Computed values

PET-MAD-S 1.6 (machine-learned potential) gives Al2SnGeP4 [Amm2] (Amm2 configuration, 100% heteroatomic pairs) a shear modulus (Hill average) of 33.04 GPa, a Young's modulus (Hill average) of 82.64 GPa, a highest zone-centre vibration of the computed cell of 432.1 cm⁻¹, an energy relative to the Fmm2 order of 4.557 meV/atom, a Poisson's ratio (Hill average) of 0.251 and a longitudinal speed of sound in a polycrystal of 5.261 km/s.
PET-OMat-S (machine-learned potential) gives NiCoGeSi [Pmm2] (remark: doubtful: it relaxed to a cell whose proportions differ from the given one's by over 8%) a shear modulus (Hill average) of 46.95 GPa, a Young's modulus (Hill average) of 128.6 GPa, a Poisson's ratio (Hill average) of 0.370, a longitudinal speed of sound in a polycrystal of 5.550 km/s, a transverse speed of sound in a polycrystal of 2.522 km/s and an elastic Debye temperature of 366.9 K.
DFT (PBEsol) gives GaKCs3I5 [P1] a shear modulus (Hill average) of 4.54 GPa, a Young's modulus (Hill average) of 11.77 GPa, a highest zone-centre vibration of the computed cell of 107.8 cm⁻¹, an energy of mixing from K4GaI5 and Cs4GaI5 in the I4 structure of 7.283 meV/atom, a Poisson's ratio (Hill average) of 0.297 and a longitudinal speed of sound in a polycrystal of 2.016 km/s.
PET-MAD-S 1.6 (machine-learned potential) predicts that AlGa3NP3 [Pmm2] has a shear modulus (Hill average) of 61.33 GPa, a Young's modulus (Hill average) of 152.4 GPa, a Poisson's ratio (Hill average) of 0.242, a Vickers hardness (empirical estimate) of 9.261 GPa, a longitudinal speed of sound in a polycrystal of 6.709 km/s and a transverse speed of sound in a polycrystal of 3.913 km/s.
MACE-MPA-0 (machine-learned potential) gives Pt3Rh2La [Cmmm] a shear modulus (Hill average) of 72.81 GPa, a Young's modulus (Hill average) of 192.6 GPa, a Poisson's ratio (Hill average) of 0.322, a longitudinal speed of sound in a polycrystal of 4.488 km/s, a transverse speed of sound in a polycrystal of 2.298 km/s and an elastic Debye temperature of 288.9 K.
SevenNet-0 (machine-learned potential) gives NiScGe [P-62m] a shear modulus (Hill average) of 37.75 GPa, a Young's modulus (Hill average) of 103.3 GPa, an elastic constant C11 of 173.3 GPa, an elastic constant C12 of 98.10 GPa, an elastic constant C13 of 116.7 GPa and an elastic constant C33 of 173.7 GPa.
PET-OMAD-S+D3(BJ) (machine-learned potential) gives In2GaAl3Sb6 [P-4m2] a shear modulus (Hill average) of 24.41 GPa, a Young's modulus (Hill average) of 63.31 GPa, an elastic constant C11 of 91.37 GPa, an elastic constant C12 of 22.96 GPa, an elastic constant C13 of 41.64 GPa and an elastic constant C33 of 72.18 GPa.
EAM (force field) predicts that AlAg2Pd2 [I4/mmm] (remark: doubtful: it relaxed to a cell whose proportions differ from the given one's by over 8%) has a shear modulus (Hill average) of 39.54 GPa, a Young's modulus (Hill average) of 107.4 GPa, an elastic constant C11 of 201.4 GPa, an elastic constant C12 of 80.35 GPa, an elastic constant C13 of 106.6 GPa and an elastic constant C33 of 146.8 GPa.